First-principles data

Within r2SCAN, BeP2 (space group P21/c) is found to have an elastic tensor component C$_{11}$ of 164 GPa, an elastic tensor component C$_{12}$ of 55.3 GPa, an elastic tensor component C$_{13}$ of 39.8 GPa, an elastic tensor component C$_{22}$ of 181 GPa, an elastic tensor component C$_{23}$ of 24.7 GPa and an elastic tensor component C$_{33}$ of 197 GPa.
Within r2SCAN+rVV10, TmCsS$_2$ (space group No. 166) is found to have an elastic tensor component C$_{11}$ of 93.6 GPa, an elastic tensor component C$_{12}$ of 25.1 GPa, an elastic tensor component C$_{13}$ of 27.9 GPa, an elastic tensor component C$_{33}$ of 103 GPa, an elastic tensor component C$_{44}$ of 29.7 GPa and an elastic tensor component C$_{14}$ of 11.3 GPa.
Within r2SCAN+rVV10, Ag(NO$_3$)$_2$ (silver(II) nitrate) (space group No. 15) is found to have an elastic tensor component C$_{44}$ of 3.4 GPa, an elastic tensor component C$_{55}$ of 4.2 GPa, an elastic tensor component C$_{66}$ of 28.2 GPa, an elastic tensor component C$_{15}$ of 1.4 GPa, an elastic tensor component C$_{25}$ of 3.3 GPa and an elastic tensor component C$_{35}$ of -4.7 GPa.
NiCoMg$_2$La$_6$ (space group No. 87) was studied in r2SCAN, where its elastic tensor component C$_{16}$ equals 0.4 GPa.
Al$_8$Co$_2$Yb (space group No. 55) was studied in r2SCAN, where its elastic tensor component C$_{44}$ equals 90.8 GPa, its elastic tensor component C$_{55}$ equals 85.0 GPa and its elastic tensor component C$_{66}$ equals 70.6 GPa.
Within r2SCAN+U, ScMn$_3$Bi$_4$O$_{12}$ (space group No. 5) is found to have an elastic tensor component C$_{11}$ of 188 GPa, an elastic tensor component C$_{12}$ of 49.7 GPa, an elastic tensor component C$_{13}$ of 81.7 GPa, an elastic tensor component C$_{22}$ of 140 GPa, an elastic tensor component C$_{23}$ of 43.9 GPa and an elastic tensor component C$_{33}$ of 245 GPa.
BaPd4Si4 (space group I4/m) was studied in r2SCAN, where its elastic tensor component C$_{16}$ equals 14.9 GPa.
Ru$_2$CoO$_6$ (space group No. 65) was studied in r2SCAN+U, where its elastic tensor component C$_{11}$ equals 416 GPa, its elastic tensor component C$_{12}$ equals 26.0 GPa, its elastic tensor component C$_{13}$ equals 168 GPa, its elastic tensor component C$_{22}$ equals 418 GPa, its elastic tensor component C$_{23}$ equals 184 GPa and its elastic tensor component C$_{33}$ equals 403 GPa.